r2SCAN run on monoclinic NiRhSr2 [P21/m] finished: unit-cell volume = 212.4 Å³, number of atoms in the cell = 8
r2SCAN run on half-Heusler HfNiSi finished: unit-cell volume = 190.3 Å³, number of formula units Z = 4, volume per atom = 15.86 Å³
rigid-ion Morse (force field) run on tetragonal MgO2Sr [P4/nmm] finished: unit-cell volume = 112.9 Å³, number of atoms in the cell = 8
r2SCAN run on orthorhombic SiO2 (silicon dioxide) [Pnma] finished: unit-cell volume (Z = 4) = 100.8 Å³
r2SCAN run on Zr4CN3 [Pmmm] finished: unit-cell volume (8 atoms) = 98.51 Å³
MS2 run on rhombohedral AsKSn [R3m] finished: unit-cell volume (hexagonal axes, 9 atoms) = 283.2 Å³
PET-OMat-S (machine-learned potential) run on hexagonal S6SnY2Zn [P-6m2] finished: unit-cell volume = 243.5 Å³, number of atoms in the cell = 10
PBEsol run on PbCdSn2Se4 [P-1] finished: unit-cell volume (16 atoms) = 413.5 Å³